First-principles data

[PET-OMAD, quasi-harmonic to first order (on a structure that the potential relaxed and DFT didn't)] ZrAuAl (F-43m, #216): orientationally averaged coefficient of linear thermal expansion α at 300 K from a machine-learned interatomic potential = 7.0 ppm/K, MLIP-predicted mean CLTE, 300 K to 1000 K = 7.4 ppm/K, Grüneisen γ (300 K, ML potential) = 1.39, MLIP-predicted coefficient of thermal expansion α_a at 300 K = 7.0 ppm/K, b-axis CTE at 300 K (ML potential) = 7.0 ppm/K, axial thermal expansivity (1/c)(dc/dT) at 300 K from an ML potential = 7.0 ppm/K
[a learned potential, quasi-harmonic to first order, on a structure that the potential relaxed and DFT didn't] AlIrTa2O8 (Imm2, #44): orientationally averaged coefficient of linear thermal expansion α at 300 K from a machine-learned interatomic potential = 3.5 ppm/K, MLIP-predicted mean CLTE, 300 K to 1000 K = 4.8 ppm/K, Grüneisen γ (300 K, ML potential) = 0.94, thermal pressure coefficient at 300 K from a machine-learning potential = 2.58 MPa/K, MLIP-predicted coefficient of thermal expansion α_a at 300 K = 2.6 ppm/K, b-axis CTE at 300 K (ML potential) = 0.9 ppm/K
[a learned potential, quasi-harmonic to first order, on a structure that the potential relaxed and DFT didn't] BeB2C2 (Pbcm, #57): orientationally averaged coefficient of linear thermal expansion α at 300 K from a machine-learned interatomic potential = 4.0 ppm/K, MLIP-predicted mean CLTE, 300 K to 1000 K = 6.4 ppm/K, Grüneisen γ (300 K, ML potential) = 0.75, thermal pressure coefficient at 300 K from a machine-learning potential = 1.78 MPa/K, MLIP-predicted coefficient of thermal expansion α_a at 300 K = 1.1 ppm/K, b-axis CTE at 300 K (ML potential) = 10.1 ppm/K
[a learned potential, quasi-harmonic to first order, on a structure that the potential relaxed and DFT didn't] YCu3Te3 (R-3, #148): orientationally averaged coefficient of linear thermal expansion α at 300 K from a machine-learned interatomic potential = 17.8 ppm/K, Grüneisen γ (300 K, ML potential) = 1.65, thermal pressure coefficient at 300 K from a machine-learning potential = 2.83 MPa/K, MLIP-predicted coefficient of thermal expansion α_a at 300 K = 18.7 ppm/K, b-axis CTE at 300 K (ML potential) = 18.7 ppm/K, axial thermal expansivity (1/c)(dc/dT) at 300 K from an ML potential = 16.0 ppm/K
[PET-OMAD, quasi-harmonic to first order, on a structure that the potential relaxed and DFT didn't] LiPd2Si2 (I4/mmm, #139): orientationally averaged coefficient of linear thermal expansion α at 300 K from a machine-learned interatomic potential = 14.5 ppm/K, Grüneisen γ (300 K, ML potential) = 1.72, thermal pressure coefficient at 300 K from a machine-learning potential = 4.04 MPa/K, MLIP-predicted coefficient of thermal expansion α_a at 300 K = 57.8 ppm/K, b-axis CTE at 300 K (ML potential) = 57.8 ppm/K, axial thermal expansivity (1/c)(dc/dT) at 300 K from an ML potential = -72.0 ppm/K
[a learned potential, quasi-harmonic to first order, on a structure that the potential relaxed and DFT didn't] Zr5NiSb3 (P6_3/mcm, #193): orientationally averaged coefficient of linear thermal expansion α at 300 K from a machine-learned interatomic potential = 9.0 ppm/K, MLIP-predicted mean CLTE, 300 K to 1000 K = 9.3 ppm/K, Grüneisen γ (300 K, ML potential) = 1.79, thermal pressure coefficient at 300 K from a machine-learning potential = 3.50 MPa/K, MLIP-predicted coefficient of thermal expansion α_a at 300 K = 6.9 ppm/K, b-axis CTE at 300 K (ML potential) = 6.9 ppm/K
[PET-OMAD, quasi-harmonic to first order (on a structure that the potential relaxed and DFT didn't)] AgCd (Pnma, #62): orientationally averaged coefficient of linear thermal expansion α at 300 K from a machine-learned interatomic potential = 6.0 ppm/K, MLIP-predicted coefficient of thermal expansion α_a at 300 K = -17.1 ppm/K, b-axis CTE at 300 K (ML potential) = 12.0 ppm/K, axial thermal expansivity (1/c)(dc/dT) at 300 K from an ML potential = 23.2 ppm/K [measured: AgCd (Pm-3m): linear thermal expansion coefficient = 20 10⁻⁶/K (293 K); AgCd (cubic, Pm-3m): linear thermal expansion coefficient = 20 10⁻⁶/K (298 K)]
[a learned potential, quasi-harmonic to first order, on a structure that the potential relaxed and DFT didn't] Tb2CdTl3 (P3m1, #156): orientationally averaged coefficient of linear thermal expansion α at 300 K from a machine-learned interatomic potential = 17.2 ppm/K, Grüneisen γ (300 K, ML potential) = 2.07, thermal pressure coefficient at 300 K from a machine-learning potential = 3.35 MPa/K, MLIP-predicted coefficient of thermal expansion α_a at 300 K = 15.1 ppm/K, b-axis CTE at 300 K (ML potential) = 15.1 ppm/K, axial thermal expansivity (1/c)(dc/dT) at 300 K from an ML potential = 21.5 ppm/K
[PET-OMat, quasi-harmonic to first order, on a structure that the potential relaxed and DFT didn't] TbW2Si2C (P4/mmm, #123): orientationally averaged coefficient of linear thermal expansion α at 300 K from a machine-learned interatomic potential = 8.7 ppm/K, MLIP-predicted coefficient of thermal expansion α_a at 300 K = 3.2 ppm/K, b-axis CTE at 300 K (ML potential) = 3.2 ppm/K, axial thermal expansivity (1/c)(dc/dT) at 300 K from an ML potential = 19.6 ppm/K
[PET-OMat, quasi-harmonic to first order, on a structure that the potential relaxed and DFT didn't] Mn3O5 (P-1, #2): orientationally averaged coefficient of linear thermal expansion α at 300 K from a machine-learned interatomic potential = 8.5 ppm/K, MLIP-predicted mean CLTE, 300 K to 1000 K = 10.3 ppm/K, Grüneisen γ (300 K, ML potential) = 0.97, thermal pressure coefficient at 300 K from a machine-learning potential = 2.66 MPa/K
[a learned potential, quasi-harmonic to first order, on a structure that the potential relaxed and DFT didn't] K3Y(BO3)2 (Pnnm): orientationally averaged coefficient of linear thermal expansion α at 300 K from a machine-learned interatomic potential = 7.6 ppm/K, Grüneisen γ (300 K, ML potential) = 0.78, thermal pressure coefficient at 300 K from a machine-learning potential = 1.58 MPa/K, MLIP-predicted coefficient of thermal expansion α_a at 300 K = -3.6 ppm/K, b-axis CTE at 300 K (ML potential) = 27.7 ppm/K, axial thermal expansivity (1/c)(dc/dT) at 300 K from an ML potential = -1.1 ppm/K